{"compound": "GaAl7N8", "space_group": "Cm", "method": "r²SCAN", "average linear thermal expansion coefficient at 300 K [×10⁻⁶ K⁻¹]": 3.1, "mean coefficient of linear thermal expansion from 300 to 1000 K [×10⁻⁶ K⁻¹]": 4.9, "fully quasi-harmonic thermal expansion coefficient at 300 K [×10⁻⁶ K⁻¹]": 3.2, "thermodynamic Gruneisen parameter (300 K)": 0.79, "(∂P/∂T)_V at 300 K [MPa/K]": 1.9, "zero-point lattice expansion ΔV/V [% of volume]": 0.79}
{"compound": "MnFe15", "space_group": "Pm-3m", "method": "r²SCAN", "average linear thermal expansion coefficient at 300 K [×10⁻⁶ K⁻¹]": 12.9, "mean coefficient of linear thermal expansion from 300 to 1000 K [×10⁻⁶ K⁻¹]": 14.1, "fully quasi-harmonic thermal expansion coefficient at 300 K [×10⁻⁶ K⁻¹]": 13.7, "electronic thermal expansion coefficient αel [×10⁻⁶ K⁻¹]": 0.3, "thermodynamic Gruneisen parameter (300 K)": 1.82, "(∂P/∂T)_V at 300 K [MPa/K]": 5.9}
{"compound": "Heusler Ni2ZrIn", "space_group": "Fm-3m", "method": "r²SCAN", "average linear thermal expansion coefficient at 300 K [×10⁻⁶ K⁻¹]": 12.5, "mean coefficient of linear thermal expansion from 300 to 1000 K [×10⁻⁶ K⁻¹]": 12.9, "fully quasi-harmonic thermal expansion coefficient at 300 K [×10⁻⁶ K⁻¹]": 13.5, "electronic thermal expansion coefficient αel [×10⁻⁶ K⁻¹]": 0.1, "thermodynamic Gruneisen parameter (300 K)": 2.15, "(∂P/∂T)_V at 300 K [MPa/K]": 5.6}